Task: estimate the PET-MAD-S 1.6 (machine-learned potential) result for HfRh6Au2 (Immm).
Answer: conventional cell volume (18 atoms) 271.7 Å³ and volume per atom 15.09 Å³

Q: What does PBEsol give for InAlSb₂ (P3m1, no. 156)?
A: The conventional cell volume (4 atoms) is 127.0 Å³.

Q: What does r2SCAN give for La₄Pt₂Pd₂As₃P (C2, no. 5)?
A: The conventional cell volume is 1064 Å³ and the number of formula units Z is 4.

Task: estimate the r2SCAN result for Ti2Al (P-62m).
Answer: conventional cell volume 100.1 Å³ and number of formula units Z 2

Q: What does PET-OMat-S (machine-learned potential) give for ZrGa2-type TiAl₂?
A: The conventional cell volume (Z = 4) is 191.2 Å³ and the volume per atom is 15.93 Å³.

Task: estimate the BEEF-vdW result for Bi2Te3 (C2/m).
Answer: conventional cell volume (Z = 2) 374.8 Å³ and volume per atom 37.48 Å³

Task: estimate the PBEsol result for BaAgBi (P6₃/mmc, no. 194).
Answer: conventional cell volume (Z = 2) 191.3 Å³ and volume per atom 31.89 Å³

Q: What does r²SCAN+rVV10 give for RbLuO2 (R-3m)?
A: The conventional cell volume (hexagonal axes, 12 atoms) is 193.6 Å³.